Simulation summary

r²SCAN with HSE06 band edges gives C replacing O (C_{O}) in Mg₃TeO₆ (magnesium orthotellurate) (R3̄) (at (0.03, 0.2, 0.4), Wyckoff 18f, defect E_form minimized over allowed chemical potentials) (remark: further charges may be stable) a formation energy in the +3 charge state with the Fermi level at the valence band maximum of 0.25 eV, a formation energy in the +2 charge state with the Fermi level at the valence band maximum of 1.97 eV, a formation energy in the +1 charge state with the Fermi level at the valence band maximum of 4.48 eV, a formation energy in the 0 charge state with the Fermi level at the valence band maximum of 7.90 eV and a formation energy in the -1 charge state with the Fermi level at the valence band maximum of 11.84 eV.